{"formula": "TaNb5", "sg": "Cmmm", "xc": "r²SCAN", "enthalpy of formation [eV per atom]": 0.0}
{"formula": "Li2IrSb", "sg": "F-43m", "xc": "r²SCAN", "enthalpy of formation [eV per atom]": -0.5}
{"formula": "hexagonal TiMoAlC", "sg": "P63mc, #186", "xc": "PBEsol", "near-Fermi-level density of states (DOS, window half-width ≈ 0.2 eV) [states/eV per atom]": 0.437, "G_Hill [GPa]": 130.3, "E_Hill [GPa]": 314.1, "C11 [GPa]": 346.2, "C12 [GPa]": 80.39, "C13 [GPa]": 107.0}
{"formula": "KrF2(101)/Zr3GeO8(001) interface", "xc": "r2SCAN+rVV10", "ideal work of separation (W_sep) [J/m^2]": 1.19, "shortest distance across the interface [Å]": 1.98, "interfacial dipole shift [eV]": 0.229}
{"formula": "Ca3Cu4Al4", "sg": "I-43m", "xc": "r²SCAN", "DOS at the Fermi level [per eV per atom]": 0.67}
{"formula": "URh2Si2", "sg": "Fmmm", "xc": "r²SCAN", "magnetic moment per atom [μ_B/atom]": 0.0}
{"formula": "NpPuO6", "sg": "P-1", "xc": "r2SCAN+rVV10", "E_hull [meV per atom]": 49, "cohesive energy Ec [eV per atom]": 6.01, "density [g/cm^3]": 9.28, "SOC-corrected formation energy [eV per atom]": -2.855}
{"formula": "Ti2VB2", "sg": "P4/mbm", "xc": "r²SCAN", "bulk modulus B0 [GPa]": 196}
{"formula": "cubic Laves phase PuPt2", "xc": "HISS", "magnetic moment per atom [μ_B/atom]": 1.7}
{"formula": "Cs3Cr2O8H", "sg": "C2/m", "xc": "HSE06", "calculated minimum direct energy gap [eV]": 4.42, "calculated energy gap including spin-orbit interaction [eV]": 4.37}
{"formula": "orthorhombic lead zirconate (PbZrO3)", "sg": "Pnma, #62", "case": "holes", "xc": "r2SCAN + spin-orbit coupling", "largest ratio of power factor to scattering time at room temperature [×10¹⁰ W/(m K² s)]": 14, "largest ratio of power factor to scattering time at 600 K [×10¹⁰ W/(m K² s)]": 32, "largest ratio of power factor to scattering time at 900 K [×10¹⁰ W/(m K² s)]": 43}
{"formula": "cubic Li3UN3", "sg": "Pm-3m, #221", "xc": "r²SCAN", "EFG asymmetry parameter η at the N site": 0.00, "modulus of the nitrogen nuclear quadrupole coupling e²Qq/h [MHz]": 0.869, "maximum nitrogen nuclear quadrupole resonance (NQR) frequency [MHz]": 0.652}
{"formula": "rhombohedral NbV2Mo2", "sg": "R-3m, #166", "xc": "r²SCAN", "zz component of the Nb electric-field-gradient tensor in its principal axis system [×10²¹ V/m²]": -1.34, "EFG asymmetry parameter η at the Nb site": 0.00, "modulus of the niobium nuclear quadrupole coupling e²Qq/h [MHz]": 10.4, "maximum niobium nuclear quadrupole resonance (NQR) frequency [MHz]": 1.73, "zz component of the V electric-field-gradient tensor in its principal axis system [×10²¹ V/m²]": 0.67, "EFG asymmetry parameter η at the V site": 0.00}
{"formula": "tetragonal Fe7Al(001) surface", "sg": "I4/mmm, #139", "xc": "RPBE", "ΔE_N (RPBE) [eV]": -1.03}
{"formula": "monoclinic ZrGeF6", "sg": "P2/c, #13", "case": "negative charge carriers (e⁻)", "xc": "r2SCAN + spin-orbit coupling", "remark": "The electrons are so heavy that they may hop rather than move in bands, which the calculation assumes", "thermoelectric power at 900 K and a carrier density of 1e+18 cm⁻³ [uV/K]": -813, "thermoelectric power at 900 K and a carrier density of 1e+19 cm⁻³ [uV/K]": -614, "thermoelectric power at 900 K and a carrier density of 1e+20 cm⁻³ [uV/K]": -416, "thermoelectric power at 900 K and a carrier density of 1e+21 cm⁻³ [uV/K]": -215}
{"formula": "AlBiO4", "sg": "P3121", "xc": "vdW-DF2", "enthalpy of formation [eV per atom]": -1.8}
{"formula": "orthorhombic Co2Pt7", "sg": "Fmmm, #69", "xc": "r²SCAN", "magnetization [T]": 0.58, "spin polarization at the Fermi level [%]": -28}
{"formula": "orthorhombic Ag3BSe4", "sg": "Pmn21, #31", "xc": "r²SCAN", "zz component of the B electric-field-gradient tensor in its principal axis system [×10²¹ V/m²]": 0.26, "EFG asymmetry parameter η at the B site": 0.13, "modulus of the boron nuclear quadrupole coupling e²Qq/h [MHz]": 0.251, "maximum boron nuclear quadrupole resonance (NQR) frequency [MHz]": 0.126}
{"formula": "monoclinic Mn4Al3", "sg": "C2/m, #12", "xc": "r²SCAN", "dν/dP of the highest-wavenumber mode [cm-1/GPa]": 5.4, "mode Grüneisen parameter of the highest-frequency phonon": 1.20, "minimum mode Grüneisen parameter for frequencies at or above 50 cm-1": -0.4, "volumetric elastic modulus [GPa]": 73}
{"formula": "C15 uranium dialuminide", "xc": "r²SCAN", "magnetic moment per atom [μ_B/atom]": 0.0}
{"formula": "BaSr(CO3)2", "sg": "C2/c", "case": "electrons", "xc": "r2SCAN + spin-orbit coupling", "thermoelectric power at 900 K and a carrier density of 1e+18 cm⁻³ [uV/K]": -713, "thermoelectric power at 900 K and a carrier density of 1e+19 cm⁻³ [uV/K]": -515, "thermoelectric power at 900 K and a carrier density of 1e+20 cm⁻³ [uV/K]": -318, "thermoelectric power at 900 K and a carrier density of 1e+21 cm⁻³ [uV/K]": -129}
{"formula": "rhombohedral K4BeAs2", "sg": "R-3m, #166", "xc": "r2SCAN+rVV10", "average self-force constant of K [N/m]": 27, "average self-force constant of Be [N/m]": 139, "average self-force constant of As [N/m]": 94}
{"formula": "InGaZnO4", "sg": "P2/m", "case": "N on O's site next to Si on Ga's site, an ordered alloy", "xc": "r²SCAN", "transition level ε(3+/2+) measured from the VBM [eV]": -0.32, "transition level ε(2+/+) measured from the VBM [eV]": -0.52, "transition level ε(+/0) measured from the VBM [eV]": 0.67}
{"formula": "cubic ScPuF6", "sg": "Fm-3m, #225", "xc": "r2SCAN+U", "unsigned on-site spin magnetic moment (Pu, w/ SOC) [Bohr magnetons]": 4.24, "net spin moment with SOC [μB per formula unit]": 4.85}
{"formula": "RbLiSnCl6", "sg": "P312", "xc": "HSE06", "lowest zone-center optical phonon frequency (negative if imaginary) [cm-1]": 46.80}
{"formula": "Nb3Al2N", "sg": "P4132", "case": "neutral N vacancy, N-rich", "xc": "r²SCAN", "formation energy E_f [eV]": 3.4}
{"formula": "cubic UMn", "sg": "I213, #199", "xc": "r²SCAN", "elastic shear modulus [GPa]": 39, "modulus of elasticity [GPa]": 97}
{"formula": "monoclinic C10H14Cl6Ga2S2", "sg": "C2/c, #15", "xc": "r2SCAN+rVV10", "zz component of the Ga electric-field-gradient tensor in its principal axis system [×10²¹ V/m²]": 3.53, "EFG asymmetry parameter η at the Ga site": 0.40, "modulus of the gallium nuclear quadrupole coupling e²Qq/h [MHz]": 14.6, "maximum gallium nuclear quadrupole resonance (NQR) frequency [MHz]": 7.49, "zz component of the S electric-field-gradient tensor in its principal axis system [×10²¹ V/m²]": -17.2, "EFG asymmetry parameter η at the S site": 0.66}
{"formula": "cubic gadolinium oxide(111) surface", "case": "top layer 3 O, then 3 O and 3 O, from the bulk band edges", "xc": "r²SCAN", "surface electron affinity [eV]": 1.9, "experimental value": "Gd2O3 (Ia-3): surface electron affinity = 2.5 eV"}
{"formula": "In0.75Bi0.25N", "sg": "P63mc, #186", "case": "random solid solution", "xc": "r²SCAN", "remark": "The cell didn't keep the structure that is given, since its atoms moved up to 1.4 Å from their sites, so its values are those of a distorted form", "V/N [A^3/atom]": 17}
{"formula": "Hf2CrB6", "sg": "P6/mmm", "xc": "r²SCAN", "unsigned on-site spin magnetic moment (Cr, w/ SOC) [Bohr magnetons]": 2.32, "net spin moment with SOC [μB per formula unit]": 2.25}
{"formula": "monoclinic CoRh2", "sg": "Cm, #8", "xc": "r²SCAN", "average Bader volume of Co [Å3]": 10.6, "average Bader volume of Rh [Å3]": 14.2}